Computed values

Pd2SbTe3 (space group No. 147), neutral Te self-interstitial (Te_i), 36-atom supercell / MS-B86bl / density of states within about 0.4 eV of the Fermi level: 0.516 states/eV per atom
Ti-V-Mo compound TiV4Mo3 (space group No. 123) / HSE06 hybrid DFT / density of states within about 0.4 eV of the Fermi level: 0.967 states/eV per atom
Ni-Sn compound Ni5Sn7 (space group No. 107), In replacing Sn (In_Sn) (site 3 of 3), 1/21 substitution / DFT (PBEsol) / density of states within about 0.4 eV of the Fermi level: 0.431 states/eV per atom
CaPd2GeSi (space group No. 107) / SG4 / density of states within about 0.4 eV of the Fermi level: 0.517 states/eV per atom